| Crystal | Symmetry | Case | Functional | Remark | Result |
|---|---|---|---|---|---|
| C₁₃H₁₃NO₆ | P1̄ | - | r2SCAN+rVV10 | - | N-site V_zz -2.56 ×10²¹ V/m²; (V_xx − V_yy)/V_zz at the N site 0.11; absolute value of the nuclear quadrupole coupling constant of nitrogen 1.27 MHz; highest nuclear quadrupole resonance frequency of nitrogen 0.987 MHz |
| CdI2-type SnSe₂ | - | aluminum at the tin position, defect formation energy minimized over growth conditions | r2SCAN+rVV10 with HSE06 band edges | - | defect formation energy at the valence band maximum (q = +1) 0.52 eV; defect formation energy at the valence band maximum (q = 0) 0.90 eV; defect formation energy at the valence band maximum (q = -1) 1.28 eV |
| Sc2HfRu3Si3 | Amm2 | - | r2SCAN | - | DOS at the Fermi level 0.26 per eV per atom |
| chromium sulfide Cr₃S₄ | I4₁/amd | double counting: following, bands: pbesol, kelvin: 600 | PBEsol+DMFT at 600 K | - | magnetic-ion share of the DMFT DOS at the gap edge where that share is smaller (0 if gapless or if a wide band sets the gap) 27 % |
| Ba2SrNbO6 | P21/c | - | r2SCAN | - | Ba-site V_zz -6.00 ×10²¹ V/m²; (V_xx − V_yy)/V_zz at the Ba site 0.23; absolute value of the nuclear quadrupole coupling constant of barium 34.2 MHz; highest nuclear quadrupole resonance frequency of barium 17.3 MHz; Sr-site V_zz 2.42 ×10²¹ V/m²; (V_xx − V_yy)/V_zz at the Sr site 0.69 |
| AgZnPO4 | P21/c | - | r2SCAN | - | elastic constant C44 25.7 GPa; elastic constant C55 14.6 GPa; elastic constant C66 14.1 GPa; elastic constant C15 -2.2 GPa; elastic constant C25 5.9 GPa; elastic constant C35 4.9 GPa |
| rubidium sodium silver antimonide Rb₃NaAg₂Sb₂ | Pm | - | r2SCAN+rVV10 shifted to the HSE06 gap | - | refractive index extrapolated to infinite wavelength 2.71; optical dielectric constant 7.36; refractive index at 589 nm 3.72; Δn(λ → ∞) 0.449; birefringence (λ = 589 nm) 1.226; direct optical absorption onset E_onset at 1 μm⁻¹ 1.91 eV |
| Cs4IrO5 | I4 | - | r2SCAN | - | D_calc 5.76 g/cc; decomposition energy (negative if stable) 35 meV/atom; cohesive energy E_c 3.69 eV per atom |
| lanthanum plutonium oxide LaPuO₅ | C2/c | - | r2SCAN+U | - | minimum plutonium–oxygen bond distance d_min 1.85 Å; minimum lanthanum–oxygen bond distance d_min 2.41 Å |
| CsTl2MgF5 | Immm | - | r2SCAN | - | a-axis hole mass m_h,a 2.7 m0; hole mass parallel to the c-axis 4.6 m0; hole mass along the b-axis 14 m0 |
| As4 Be1 Mg1 Si2 | I4̄ | - | r2SCAN | signs depend on the cell's orientation | d14 0.3 pC/N; d15 0.8 pC/N; d31 0.0 pC/N; d36 0.9 pC/N |
| intermetallic VNiGa(112̄0) surface | P6₃/mmc | 4.1 Å thick film | HSEsol+SOC | - | work function Φ 5.0 eV |